Task: estimate the an independent-particle absorption spectrum with spin-orbit coupling (PBE, with HSE06's shift) result for orthorhombic Mg1 Nb2 O9 Pb3 [#65] (gap: HSE06, wavelength: 589, thickness: 500).
Answer: calculated SOC-included offset of the absorption edge above E_g 0.21 eV, difference in optical absorption threshold between polarizations including spin-orbit interaction 0.06 eV, α at 589 nm with spin–orbit interaction 0.00 per μm, solar cell efficiency limit η_max at 500 nm absorber thickness including spin-orbit interaction 2.6 %, refractive index at 589 nm including spin-orbit coupling 2.78 and optical birefringence at λ = 589 nm with spin-orbit interaction 0.081